DFT results

r²SCAN gives ZrNbB4 (Immm, no. 71) a formation energy of -0.91 eV/atom.
r²SCAN gives Mo3S4 (R-3, no. 148) an electrons per atom (filled shells, Mo 4d) of 5.1, a band centre from the Fermi level (filled shells, Mo 4d) of -2.99 eV, an electrons per atom (filled shells, S 3p) of 4.4 and a band centre from the Fermi level (filled shells, S 3p) of -3.94 eV.